First-principles data

When Ag$_2$TeO$_2$ [P$\bar{3}$m1, #164] is calculated with r2SCAN+rVV10, the unit cell volume (Z = 3) is 295.8 Å³ and the volume per atom is 19.72 Å³.
When Rh$_6$ZrY$_5$ [Immm, #71] is calculated with r2SCAN, the unit cell volume (24 atoms) is 469.7 Å³.
When Zr16PbC8Te7 [P-6m2] is calculated with r2SCAN, the unit cell volume (32 atoms) is 584.6 Å³.
When Zn$_3$Fe [P6$_3$/mmc, #194] is calculated with r2SCAN, the unit cell volume (Z = 2) is 105.4 Å³.
We ran PBEsol on Al$_2$Ag$_3$La [P6/mmm, #191] and found that its unit cell volume is 118.5 Å³ and its number of formula units Z is 1.
We ran r2SCAN on Sc$_2$Ge$_5$ [Cmmm, #65] and found that its unit cell volume (28 atoms) is 580.4 Å³.
When cubic strontium manganese trioxide is calculated with BLYP (remark: not the ground state), the unit cell volume is 58.78 Å³ and the number of formula units Z is 1.
We ran MS-PBEl on Mo$_3$CrZrTa [R3m, #160] and found that its unit cell volume (hexagonal axes) is 300.4 Å³, its number of formula units Z is 3 and its volume per atom is 16.69 Å³.
We ran MACE-MPA-0 (machine-learned potential) on thortveitite-type scandium digermanate and found that its unit cell volume (22 atoms) is 282.8 Å³.
When As (arsenic) [Pm$\bar{3}$m, #221] is calculated with LDA, the unit cell volume (1 atom) is 19.14 Å³.
When Al$_3$CuPt [P3m1, #156] is calculated with PBE, the unit cell volume is 78.80 Å³ and the number of formula units Z is 1.
When CuIr$_2$Ta [I4/mmm, #139] is calculated with OFR2, the unit cell volume (Z = 2) is 114.7 Å³.